Computed values

| crystal | space group | case | method | remark | result |
|---|---|---|---|---|---|
| Ta3As5 | Cmcm | - | PBEsol | - | ρ_calc 10.30 g/cm3; average distance from each atom to its closest neighbor 2.549 Å; a 5.059 Å; b 11.06 Å; unit cell dimension c 10.57 Å; average distance from the As site to the atoms in its nearest-neighbour shell 2.604 Å |
| Sc2Mo3O12 | Pbcn | C on O's site, site 8d at 0.17 0.36 0.2 | r2SCAN with HSE06 band edges | further charges may be stable | number of unpaired electrons in the -2 charge state 0.00 |
| Mg2Au | Pnma | - | r2SCAN | without LO-TO splitting | top zone-centre optical mode 292 cm-1 |
| BaSr2As4 | Fdd2 | at T = 600 K | r2SCAN+rVV10 | - | a-axis phonon thermal conductivity κph 0.79 W m-1 K-1; κ_lat (b axis) 0.80 W m-1 K-1; LTC along the c-axis 0.68 W m-1 K-1 |